## Hg4SeTe3 in P-43m
PBE+D3 results
cell volume (8 atoms): 270.3 Å³
volume per atom: 33.79 Å³

## LuSc2WRu4 in Fd-3m
r²SCAN results
conventional cell volume: 2088 Å³
number of formula units Z: 16
volume per atom: 16.31 Å³

## Cu2Ga3Sn in Cmmm
GGA-PBEsol results
volume of the unit cell (Z = 2): 197.0 Å³

## Ta2V3C2N3 in P-6m2
r2SCAN+D3(BJ) results
conventional cell volume (10 atoms): 96.43 Å³

## brookite titania
GGA-PBEsol results
unit cell volume (24 atoms): 255.3 Å³

## Ta2HfSnS4 in P-6m2
GGA-PBEsol results
unit cell volume (Z = 2): 312.0 Å³

## NaMoO2 in R-3m
r²SCAN results
cell volume V (hexagonal axes): 125.9 Å³
number of atoms in the cell: 12

## AuRhS2 in R-3m
MACE-MPA-0 (machine-learned potential) results
volume of the unit cell (hexagonal axes): 236.1 Å³
number of formula units Z: 3
volume per atom: 19.67 Å³

## RbLi3Np2S6 in C2/m
r2SCAN+rVV10 results
unit cell volume: 583.4 Å³
number of formula units Z: 2

## rock-salt germanium monotelluride
GGA-PBEsol results
unit cell volume (8 atoms): 205.7 Å³

## C3H5AuClN in P21/m
rVV10 results
cell volume V (Z = 2): 266.9 Å³
volume per atom: 12.13 Å³

## sodium indate in R-3m
HSE06+D3 results
volume of the conventional unit cell (hexagonal axes, Z = 3): 142.8 Å³

## La2MgRh2 in Immm
r²SCAN results
cell volume: 231.2 Å³
number of formula units Z: 2

## NaCl-type strontium sulphide
AM05 results
cell volume V: 215.5 Å³
number of atoms in the cell: 8

## Heusler Cu2TiAl
GGA-PBE results
unit-cell volume (Z = 4): 219.7 Å³

## BeCd3Te4 in Amm2
SCAN+rVV10 results
conventional cell volume (16 atoms): 498.7 Å³
volume per atom: 31.17 Å³

## Au6HgSn in R-3m
GGA-PBEsol results
cell volume V (hexagonal axes): 437.4 Å³
number of formula units Z: 3
volume per atom: 18.22 Å³

## CuSe in P-6m2
r²SCAN results
unit cell volume: 119.3 Å³
number of formula units Z: 3

## Mn2Ni3Sb2 in Pn-3m
r²SCAN results
unit cell volume: 213.6 Å³
number of atoms in the cell: 14

## BaSrPbS4 in P21/m
GGA-PBEsol results
unit cell volume (Z = 2): 393.5 Å³
volume per atom: 28.11 Å³

## In2Ga3As4P in I-4m2
SCAN+rVV10 results
cell volume (20 atoms): 483.9 Å³
volume per atom: 24.19 Å³

## EuAg2Si2 in I4/mmm
HSE results
volume of the conventional unit cell: 198.4 Å³
number of atoms in the cell: 10
volume per atom: 19.84 Å³

## full-Heusler Co2CrSi
PET-OMat-S (machine-learned potential) results
volume of the conventional unit cell (16 atoms): 179.2 Å³

## KMg2PTe in C2/m
r²SCAN results
unit-cell volume (Z = 4): 568.8 Å³
volume per atom: 28.44 Å³

## MgIn in Pm-3m
LAK results
unit cell volume (2 atoms): 47.31 Å³

## TiCu3 in Pmmn
PET-OMAD-S (machine-learned potential) results
unit cell volume (Z = 2): 99.34 Å³

## InGaS3 in R3c
r²SCAN results
unit cell volume (hexagonal axes): 606.1 Å³
number of formula units Z: 6

## TiBiO3 in Pm-3m
SevenNet-0 (machine-learned potential) results
unit cell volume: 62.57 Å³
number of atoms in the cell: 5

## AcPtInSn2 in P4/nmm
r²SCAN results
cell volume: 263.3 Å³
number of formula units Z: 2

## Ca4Rh3H12 in Im-3m
r²SCAN results
conventional cell volume (Z = 2): 382.7 Å³

## MgAs2O6 in C2/m
r²SCAN results
conventional cell volume (Z = 2): 221.7 Å³
volume per atom: 12.32 Å³

## ScSiTe3 in P-31m
DFT-LDA results
unit cell volume: 285.7 Å³
number of formula units Z: 2